## ε-titanium dihydride (space group I4/mmm, #139)
r2SCAN results
absorption cross section per particle volume (C_abs/V) for a small sphere immersed in water, 400 to 700 nm: 19 μm²/μm³
absorption cross section per particle volume (C_abs/V) for a small sphere immersed in water, 700 to 1350 nm: 5.4 μm²/μm³

## NiS6F2 (space group C2/m, #12), nanosheet, 2-layer-thick film
rVV10 results
remark: not the ground state
surface ionisation energy: 5.8 eV

## La4Ir2Pt (space group I-42d)
r2SCAN results
reflectance (λ = 450 nm): 50 %
reflectance (λ = 550 nm): 42 %
reflectance (λ = 633 nm): 46 %
reflectance (λ = 650 nm): 50 %

## Zr3W2C4 (zirconium tungsten carbide) (space group P-3m1, #164)
r2SCAN results
bulk modulus: 266 GPa

## Fd-3m LaPt2(110) on Fm-3m Tl2PtCl6(110)
r2SCAN+rVV10 results
minimum interfacial distance: 2.71 angstrom
interface dipole Δ: -2.93 eV

## Nb-Ni-Ru-Sn compound Nb2NiRuSn2 (space group I-42d, #122)
r2SCAN results
phonon cutoff frequency: 279 cm-1
highest longitudinal-optic mode frequency at the Brillouin zone centre: 279 cm-1
centroid of the phonon DOS: 180 cm-1
Debye temperature from the mean phonon frequency: 345 K
largest phonon band gap: 0 cm-1
ZPE: 33.5 meV atom⁻¹

## Mg2La6ON (space group Fm-3m, #225)
r2SCAN+rVV10 results
Bader partial charge averaged over La sites: 0.83 e
Bader partial charge averaged over Mg sites: -0.80 e
Bader partial charge averaged over O sites: -1.48 e
Bader partial charge averaged over N sites: -1.87 e

## Y-Cu-Zn compound YCu4Zn2 (space group I4/mmm, #139), (001)-plane biaxial strain: +2.25%, cell clamped out of plane
MS0 results
electronic DOS in a window of about ±0.2 eV centered on the Fermi energy: 0.457 states/eV per atom